{"formula": "Cs2ZnSi", "sg": "Cmcm", "xc": "SCAN", "theoretical smallest direct gap [eV]": 0.717}
{"formula": "B2O3 (boric oxide)", "sg": "C2/m", "xc": "r2SCAN+rVV10", "energy above hull [meV/atom]": 119, "cohesive energy [eV/atom]": 6.69, "density [g/cm³]": 2.48, "observed": "B2O3 (amorphous): density = 1850 kg/m³; B2O3 (phase not stated): cohesive energy = 3145.7 kJ/mol (298 K, standard enthalpy of atomisation)"}
{"formula": "K2ZrSi3O9", "sg": "P63/m", "case": "P incorporated on the Si sublattice", "xc": "r2SCAN with HSE06 band edges", "remark": "further charges may be stable", "transition level above valence band (+1/0) [eV]": 5.23, "transition level below conduction band (+1/0) [eV]": 1.45, "transition level above valence band (0/-1) [eV]": 5.40, "transition level below conduction band (0/-1) [eV]": 1.28}
{"formula": "TlSn5Br12", "sg": "C2/m", "xc": "r2SCAN+rVV10", "net spin moment (with spin-orbit coupling) [μB per formula unit]": 0.99}
{"formula": "BaMnC", "sg": "P4/nmm", "xc": "r2SCAN+rVV10", "states at the Fermi level [per eV per atom]": 0.30}
{"formula": "SrLaIr", "sg": "P3m1", "xc": "r2SCAN", "density of states within about 0.2 eV of the Fermi level [states/eV per atom]": 0.491, "Drude plasma energy (mean over directions) [eV]": 2.464, "Drude plasma energy (in the basal plane) [eV]": 2.404, "resistivity times mean free path, ρλ (mean over directions) [10⁻¹⁶ Ω m²]": 34.90, "resistivity times mean free path, ρλ (in the basal plane) [10⁻¹⁶ Ω m²]": 40.16, "resistivity times mean free path, ρλ (along c) [10⁻¹⁶ Ω m²]": 27.66}
{"formula": "Pd14AuSn", "sg": "Amm2", "xc": "r2SCAN", "electrons per atom (filled shells, Pd 4d)": 9.3, "band centre from the Fermi level (filled shells, Pd 4d) [eV]": -2.44, "electrons per atom (filled shells, Au 5d)": 9.7, "band centre from the Fermi level (filled shells, Au 5d) [eV]": -4.51, "electrons per atom (filled shells, Sn 5s)": 1.3, "band centre from the Fermi level (filled shells, Sn 5s) [eV]": -8.19}
{"formula": "Y6Ru5Au", "sg": "Immm", "xc": "r2SCAN", "electrons per atom (filled shells, Y 4d)": 2.0, "band centre from the Fermi level (filled shells, Y 4d) [eV]": -1.85, "electrons per atom (filled shells, Ru 4d)": 7.5, "band centre from the Fermi level (filled shells, Ru 4d) [eV]": -1.47, "electrons per atom (filled shells, Au 5d)": 9.5, "band centre from the Fermi level (filled shells, Au 5d) [eV]": -5.13}
{"formula": "RbCuCl2", "sg": "P4/nmm", "xc": "PET-OMat-S (machine-learned potential)", "energy of formation [eV/atom]": -1.3}
{"formula": "Sr2DyNbO6", "sg": "P21/c", "case": "N on O's site, site 4e at 0.35 0.23 0.05, in the growth that favours it most", "xc": "r2SCAN with HSE06 band edges", "formation energy with Fermi level at valence band top (charge +3) [eV]": -2.94, "formation energy with Fermi level at valence band top (charge +2) [eV]": -1.67, "formation energy with Fermi level at valence band top (charge 0) [eV]": 2.25, "formation energy with Fermi level at valence band top (charge -1) [eV]": 4.24}
{"formula": "Hf3CP2", "sg": "Immm", "xc": "optB86b-vdW", "energy of formation [eV/atom]": -1.1}
{"formula": "BaGa2Si2O8", "sg": "C2/c", "case": "Al incorporated on the Si sublattice, site 8f at 0.14 0.07 0.9", "xc": "HSE06", "transition level above valence band (0/-1) [eV]": 1.15, "transition level below conduction band (0/-1) [eV]": 4.85}
{"formula": "AmIF", "sg": "P4/nmm", "xc": "r2SCAN+rVV10 shifted to the HSE06 gap", "refractive index at long wavelengths": 2.15, "electronic permittivity": 4.61, "refractive index at 589 nm": 2.27, "birefringence at long wavelengths": 0.103, "birefringence at 589 nm": 0.119, "onset of direct absorption at 1 per μm [eV]": 2.85}
{"formula": "antiperovskite Li3SeH", "xc": "SG4", "volume [Å³/atom]": 12}
{"formula": "CuIn3P2S2", "sg": "P-4m2", "xc": "r2SCAN", "bulk modulus [GPa]": 70}
{"formula": "KY2NbO6", "sg": "R3", "xc": "DD-RSH-CAM", "theoretical band gap [eV]": 6.9}
{"formula": "Tl6ICl5", "sg": "C2/m", "xc": "r2SCAN+rVV10", "volume [Å³/atom]": 33}
{"formula": "MgCd2ZnTe4", "sg": "I-4", "case": "Li incorporated on the Mg sublattice", "xc": "HSE06", "remark": "further charges may be stable", "transition level above valence band (+1/-1) [eV]": 0.14, "transition level below conduction band (+1/-1) [eV]": 2.01}
{"formula": "Ca3Cu2Zn2P4", "sg": "P-3m1", "case": "valence-band holes", "xc": "HSE06 + SOC", "Seebeck coefficient at 900 K (doping 1e+18 per cm³) [μV/K]": 244, "Seebeck coefficient at 900 K (doping 1e+19 per cm³) [μV/K]": 336, "Seebeck coefficient at 900 K (doping 1e+20 per cm³) [μV/K]": 164}
{"formula": "TiZnIn2", "sg": "P4/mmm", "case": "Cu incorporated on the Zn sublattice, 1 in 8", "xc": "PBEsol", "substitution energy [eV]": -0.1}
{"formula": "CdBr2 (cadmium(II) bromide)", "sg": "I-42d", "xc": "PBEsol", "mean electron mass [m_e]": 0.34}
{"formula": "GaCl3 (gallium(III) chloride)", "sg": "C2/m", "xc": "PBEsol", "theoretical least direct gap [eV]": 4.12}
{"formula": "Ca3PtSb2", "sg": "Pnma", "xc": "r2SCAN+rVV10", "theoretical least direct gap [eV]": 0.11, "theoretical band gap with spin-orbit coupling [eV]": 0.11}
{"formula": "Sm3Mn4Sn4", "sg": "Immm", "xc": "r2SCAN", "electrons per atom (filled shells, Sm 5d)": 2.3, "band centre from the Fermi level (filled shells, Sm 5d) [eV]": -2.18, "electrons per atom (filled shells, Mn 3d)": 5.5, "band centre from the Fermi level (filled shells, Mn 3d) [eV]": -3.30, "electrons per atom (filled shells, Sn 5s)": 1.4, "band centre from the Fermi level (filled shells, Sn 5s) [eV]": -7.96}
{"formula": "Cu2WO5", "sg": "C2/m", "xc": "HSE06", "theoretical least direct gap [eV]": 3.38, "theoretical band gap with spin-orbit coupling [eV]": 3.30}
{"formula": "Pd15PtBi4", "sg": "P4/mmm", "xc": "r2SCAN", "plasma frequency [eV]": 2.28, "rms Fermi velocity [×10⁵ m/s]": 2.99, "resistivity times mean free path [×10⁻¹⁶ Ω m²]": 30.8, "lowest plasma frequency [eV]": 1.69, "highest plasma frequency [eV]": 2.52, "resistivity times mean free path along best axis [×10⁻¹⁶ Ω m²]": 25.1}
{"formula": "TaNb2Si2", "sg": "P4/mbm", "xc": "r2SCAN", "mean Bader charge (Ta) [e]": 0.62, "mean Bader charge (Nb) [e]": 0.83, "mean Bader charge (Si) [e]": -1.14}
{"formula": "hexagonal Pd2Ge", "sg": "P-62m", "xc": "AM05", "net moment [μB/atom]": 0.0}
{"formula": "erbium gallium garnet (Er3Ga5O12)", "xc": "r2SCAN", "remark": "4f levels left out", "energy above hull [meV/atom]": 0.0, "density [g/cm³]": 7.62, "observed": "density = 7.49 g/cm³ (garnet)"}
{"formula": "MAX-phase Ti2GeC", "xc": "r2SCAN", "vibrational free energy (50 K) [meV/atom]": 61, "vibrational free energy (100 K) [meV/atom]": 59, "vibrational free energy (200 K) [meV/atom]": 49, "vibrational free energy (298 K) [meV/atom]": 31, "vibrational free energy (600 K) [meV/atom]": -60, "vibrational free energy (1000 K) [meV/atom]": -238}
{"formula": "MnPt5Bi", "sg": "P4/mmm", "xc": "r2SCAN", "width of hyperbolic range [eV]": 0.00, "mean interband ε2 from 800 to 2500 nm": 52}
{"formula": "Sr2MnO4", "sg": "I4/mmm", "xc": "PBEsol", "remark": "not the ground state", "lowest optical phonon at the zone centre (negative if imaginary) [cm⁻¹]": 128.3}